Crystal	Space group	Functional	Remark	Net magnetic moment [μB/formula unit]
BiYO	P2/m, no. 10	r²SCAN+rVV10	-	0.00
Mo₃NaRbO₁₀	Pnma, no. 62	r2SCAN meta-GGA	-	0.00
AgNi₆Ir	Fmmm, no. 69	BEEF-vdW	another spin order may be lower	4.41
TaLa₂NaO₆	P2₁/c, no. 14	r2SCAN meta-GGA	-	0.00
MnLiSb₂	P4/nmm, no. 129	DFT (PBEsol)	-	0.00
Mn₂CaO₄	C2/c, no. 15	DFT (PBE)	-	0.00
NbMgO₃	P-1, no. 2	r2SCAN meta-GGA	-	0.00
Cs3GeSe3	C2/m	r2SCAN meta-GGA	-	0.00